1. antiperovskite Ca3SnO (Pm-3m): DFT (PBEsol) (remark: without LO-TO splitting) highest phonon wavenumber at q = 0 (without LO–TO splitting) 298 cm-1